- yttrium orthovanadate (YVO4) (space group Cmcm, no. 63), H at an interstitial site: r2SCAN with HSE06 band edges zero phonon line (hole capture at charge 0) 3.60 eV, relaxation energy (hole capture at charge 0) 1.15 eV, mean phonon energy (hole capture at charge 0) 82 meV, lower bound on the Huang Rhys factor (hole capture at charge 0) 14.0, classical barrier to nonradiative capture (hole capture at charge 0) 1.31 eV, emission peak if radiative (hole capture at charge 0) 2.45 eV
- 8H-SiC (space group P63mc), Al on Si's site, site 2b at 1/3 2/3 0.75: HSE06 hybrid DFT (remark: further charges may be stable) zero phonon line (electron capture at charge 0) 2.22 eV, relaxation energy (electron capture at charge 0) 0.34 eV, mean phonon energy (electron capture at charge 0) 89 meV, lower bound on the Huang Rhys factor (electron capture at charge 0) 3.8, classical barrier to nonradiative capture (electron capture at charge 0) 2.56 eV, emission peak if radiative (electron capture at charge 0) 1.88 eV
- tetragonal lead titanium oxide, native Pb interstitial: HSE06 hybrid DFT (remark: further charges may be stable) zero phonon line (electron capture at charge +3) 1.76 eV, relaxation energy (electron capture at charge +3) 0.48 eV, emission peak if radiative (electron capture at charge +3) 1.28 eV, emission width at 300 K (electron capture at charge +3) 0.50 eV
- Ca4SiN4 (space group P2_1/c, no. 14), Si-on-N antisite, reduced coordinates (0.4, 0.53, 0.6), position 4e: r2SCAN with HSE06 band edges (remark: further charges may be stable) zero phonon line (hole capture at charge -1) 1.82 eV, relaxation energy (hole capture at charge -1) 0.56 eV, mean phonon energy (hole capture at charge -1) 52 meV, lower bound on the Huang Rhys factor (hole capture at charge -1) 10.7, classical barrier to nonradiative capture (hole capture at charge -1) 0.72 eV, emission peak if radiative (hole capture at charge -1) 1.26 eV
- SrBi2O4 (space group C2/m, no. 12), substitutional Ni on the Bi site, Wyckoff site 4i, x = 0.42, y = 0, z = 0.73: HSE06 hybrid DFT zero phonon line (electron capture at charge 0) 2.18 eV, relaxation energy (electron capture at charge 0) 1.31 eV, mean phonon energy (electron capture at charge 0) 64 meV, lower bound on the Huang Rhys factor (electron capture at charge 0) 20.5, classical barrier to nonradiative capture (electron capture at charge 0) 0.15 eV, emission peak if radiative (electron capture at charge 0) 0.87 eV
- rubidium tungstate (Rb2WO4) (space group C2/m, no. 12), substitutional Ba on the Rb site, Wyckoff site 4i, x = 0.01, y = 0, z = 0.24: r2SCAN with HSE06 band edges (remark: further charges may be stable) zero phonon line (hole capture at charge 0) 4.47 eV, relaxation energy (hole capture at charge 0) 1.48 eV, mean phonon energy (hole capture at charge 0) 59 meV, lower bound on the Huang Rhys factor (hole capture at charge 0) 25.0, classical barrier to nonradiative capture (hole capture at charge 0) 1.51 eV, emission peak if radiative (hole capture at charge 0) 2.99 eV
- Y3CuO6 (space group P-1, no. 2), Y-site vacancy, Wyckoff site 2i, x = 0.39, y = 0.47, z = 0.73: r2SCAN with HSE06 band edges (remark: further charges may be stable) zero phonon line (hole capture at charge -1) 1.22 eV, relaxation energy (hole capture at charge -1) 0.50 eV, classical barrier to nonradiative capture (hole capture at charge -1) 0.27 eV, emission peak if radiative (hole capture at charge -1) 0.73 eV
- Ca2Pt3O8 (space group R-3m, no. 166), native Ca interstitial: r2SCAN with HSE06 band edges (remark: further charges may be stable) zero phonon line (electron capture at charge +1) 1.82 eV, relaxation energy (electron capture at charge +1) 0.34 eV, mean phonon energy (electron capture at charge +1) 65 meV, lower bound on the Huang Rhys factor (electron capture at charge +1) 5.2, classical barrier to nonradiative capture (electron capture at charge +1) 1.62 eV, emission peak if radiative (electron capture at charge +1) 1.48 eV
- CaTe2O5 (space group P2_1/c, no. 14), substitutional N on the O site, reduced coordinates (0.2, 0.52, 0.85), position 4e: r2SCAN with HSE06 band edges zero phonon line (electron capture at charge 0) 3.19 eV, relaxation energy (electron capture at charge 0) 1.32 eV, mean phonon energy (electron capture at charge 0) 45 meV, lower bound on the Huang Rhys factor (electron capture at charge 0) 29.5, classical barrier to nonradiative capture (electron capture at charge 0) 0.66 eV, emission peak if radiative (electron capture at charge 0) 1.87 eV
- carbon (C) (space group Fd-3m, no. 227), Al substitutional: HSE06 hybrid DFT zero phonon line (electron capture at charge 0) 4.32 eV, mean phonon energy (electron capture at charge 0) 146 meV
- ZrO2 (space group P42/nmc), V on Zr's site: DD-RSH-CAM zero phonon line (electron capture at charge 0) 3.68 eV, relaxation energy (electron capture at charge 0) 1.53 eV, mean phonon energy (electron capture at charge 0) 76 meV, lower bound on the Huang Rhys factor (electron capture at charge 0) 20.0, classical barrier to nonradiative capture (electron capture at charge 0) 0.76 eV, emission peak if radiative (electron capture at charge 0) 2.16 eV
- CsCdP3O9 (space group Pnma, no. 62), native Cd interstitial: r2SCAN with HSE06 band edges (remark: further charges may be stable) zero phonon line (hole capture at charge 0) 3.40 eV, relaxation energy (hole capture at charge 0) 1.48 eV, emission peak if radiative (hole capture at charge 0) 1.92 eV, emission width at 300 K (hole capture at charge 0) 0.71 eV
- Hg3CdS4 (space group Pmn21), Hg vacancy, site 2a at 0 0.17 0: r2SCAN+rVV10 with HSE06 band edges (remark: further charges may be stable) zero phonon line (electron capture at charge +1) 0.64 eV, relaxation energy (electron capture at charge +1) 0.58 eV, mean phonon energy (electron capture at charge +1) 33 meV, classical barrier to nonradiative capture (electron capture at charge +1) 0.00 eV
- ordered Hg0.5Cd0.5S (space group Pmn2_1, no. 31), substitutional Fe on the Cd site: r2SCAN+rVV10 with HSE06 band edges zero phonon line (hole capture at charge 0) 0.93 eV, relaxation energy (hole capture at charge 0) 0.23 eV, mean phonon energy (hole capture at charge 0) 30 meV, lower bound on the Huang Rhys factor (hole capture at charge 0) 7.6, classical barrier to nonradiative capture (hole capture at charge 0) 0.54 eV, emission peak if radiative (hole capture at charge 0) 0.70 eV
- Sr2Si2Se5 (space group P21/c), Sb on Se's site, site 4e at 0.09 0.08 0.94: r2SCAN+rVV10 with HSE06 band edges zero phonon line (electron capture at charge 0) 1.56 eV, relaxation energy (electron capture at charge 0) 0.42 eV, mean phonon energy (electron capture at charge 0) 26 meV, lower bound on the Huang Rhys factor (electron capture at charge 0) 16.5, classical barrier to nonradiative capture (electron capture at charge 0) 0.77 eV, emission peak if radiative (electron capture at charge 0) 1.14 eV
- AgAlO2 (space group P63/mmc), O vacancy: r2SCAN with HSE06 band edges (remark: further charges may be stable) zero phonon line (electron capture at charge +2) 1.63 eV, relaxation energy (electron capture at charge +2) 0.37 eV, mean phonon energy (electron capture at charge +2) 60 meV, lower bound on the Huang Rhys factor (electron capture at charge +2) 6.1, classical barrier to nonradiative capture (electron capture at charge +2) 1.08 eV, emission peak if radiative (electron capture at charge +2) 1.26 eV